Simulation summary

[r²SCAN] NiIr2Pt (Pmm2): DOS at E_F = 1.16 per eV per atom
[PBEsol] CuGa3La2Pd4 (P-4m2, #115): formation enthalpy = -0.7 eV/atom
[r2SCAN+rVV10] Be3P2 (I-42d): formation enthalpy = -0.3 eV/atom
[r2SCAN+SOC] O4SeZn (Cmcm, #63), electron carriers: absolute Seebeck coefficient S(T = 900 K) at doping level N = 1e+18 cm⁻³ = -518 uV/K, absolute Seebeck coefficient S(T = 900 K) at doping level N = 1e+19 cm⁻³ = -322 uV/K, absolute Seebeck coefficient S(T = 900 K) at doping level N = 1e+20 cm⁻³ = -143 uV/K